DFT results

| Formula | Symmetry | Theory | Remark | Total-energy difference E − E(ordered I4/mmm) [meV/atom] |
|---|---|---|---|---|
| Fe<sub>5</sub>CoRh<sub>2</sub> | P4/mmm | hybrid DFT (HSE06) | doubtful: it includes the strain energy of another functional's geometry | -0.828 |